DFT results

We ran HSE06 + spin-orbit coupling on holes in Cu₂ZrSeS₂ (C2/m) and found that its Seebeck coefficient S at T = 300 K and doping concentration 1e+18 cm⁻³ is 438 uV/K, its Seebeck coefficient S at T = 300 K and doping concentration 1e+19 cm⁻³ is 245 uV/K, its Seebeck coefficient S at T = 300 K and doping concentration 1e+20 cm⁻³ is 98 uV/K and its Seebeck coefficient S at T = 300 K and doping concentration 1e+21 cm⁻³ is 53 uV/K.